Computed values

Calculations on the (10-10) surface of Ho3CuGeS7 (P63) with r2SCAN (remark: 4f levels left out) yield an E$_{vac}$ − E$_{VBM}$ of 5.8 eV. Calculations on La$_2$O$_2$Se(01$\bar{1}$1) on Xe(100) with r2SCAN+rVV10 yield a separation work of 0.175 J/m^2, a closest atomic contact across the interface of 3.55 angstrom and an interface dipole barrier of 0.434 eV. Calculations on Li$_5$PS$_4$Cl$_2$ (#38) with r2SCAN yield a hull distance of 19 meV per atom, an E$_{coh}$ of 3.54 eV/atom and a mass per unit volume of 1.97 g/cc. Calculations on AgIn(SO$_4$)$_2$ (#12) with r2SCAN shifted to the HSE06 gap yield a photon energy at which the direct absorption coefficient reaches 1 μm⁻¹ of 5.07 eV, a theoretical absorption onset energy minus bandgap of 0.76 eV, a photon energy at which the direct absorption coefficient reaches 10 μm⁻¹ of 7.38 eV, an α$_{direct}$ at λ = 589 nm of 0.00 per μm and an ideal solar cell efficiency η (thickness L = 0.5 μm, direct absorption) of 0.0 %.